Calculated properties

| Crystal | Theory | Remark | Work of separation [J/m2] |
|---|---|---|---|
| Fm-3m PtIn2(110) on R-3c LaAlO3(10-14) | r²SCAN+rVV10 | this method failed a lab check: work of separation | 0.84 |
| cubic Laves phase MgCu2(111) on top of hexagonal CaAgAs(10-10) | r²SCAN+rVV10 | this method failed a lab check: work of separation | 2.15 |